the silver copper palladium bromide Ag$_{2}$CuPdBr$_{6}$ in #1 was studied in r2SCAN+rVV10, where its theoretical smallest valence-to-conduction band separation at the same k-point equals 0.52 eV.
Within DFT-r2SCAN, intermetallic ZnGa$_{6}$Al$_{12}$ in #148 is found to have an ε$_{1}$ at 633 nm of -50 and an Im(ε) at 633 nm of 31.
the interface between Ba and amorphous HfSiO$_{4}$ was studied in DFT-r2SCAN (remark: a learned potential made the glass), where its work function of the separated electrode equals 2.28 eV.
Within HSE06+D3, CeRu4P12 in Im-3, No. 204 is found to have a formation energy from the elements of -0.96 eV atom⁻¹.